According to r2SCAN+rVV10, BaYb2Sb2 (P-3m1) has an E_form of -1.19 eV atom⁻¹.
At the r²SCAN level, In2ZnNi2 (Immm) shows an E_form of -0.16 eV atom⁻¹.
According to PBEsol, Cu2MgSiSSe3 (Cm) (50% unlike-species pairs, Cm ordering) has an E_form of -0.55 eV atom⁻¹.
At the r²SCAN level, AuCu4Dy (F-43m) shows an E_form of -0.37 eV atom⁻¹.
At the PET-OMat-S (machine-learned potential) level, V2Te (C2/m) shows an E_form of -0.14 eV atom⁻¹.
At the r²SCAN level, BeMn3Nb2 (P63/mmc) shows an E_form of -0.08 eV atom⁻¹.
According to r²SCAN, PbGd8O13 (R-3m) has an E_form of -3.44 eV atom⁻¹.
At the SCAN level, zinc-blende BeTe shows an E_form of -0.44 eV atom⁻¹.
At the r2SCAN+rVV10 level, CuRbCl3 (Pbcn) shows an E_form of -1.44 eV atom⁻¹.
According to r2SCAN+rVV10, ScNaSe (P4/nmm) has an E_form of -1.17 eV atom⁻¹.
According to HSE06, Zn5MgSTe2Se3 (Pm) has an E_form of -0.86 eV atom⁻¹.
At the r²SCAN level, Pd5YSb (P4/mmm) shows an E_form of -0.71 eV atom⁻¹.
At the vdW-DF level, Y3Se2S2 (C2/m) (remark: doubtful: it includes the strain energy of another functional's geometry) shows an E_form of -2.14 eV atom⁻¹.
At the r²SCAN level, Hf4Ta3WSi4 (I-42m) shows an E_form of -0.68 eV atom⁻¹.
At the r²SCAN level, K2Y4Cu4S9 (C2/m) shows an E_form of -1.66 eV atom⁻¹.
At the TM level, BeMgGe2P4 (I-4) shows an E_form of -0.24 eV atom⁻¹.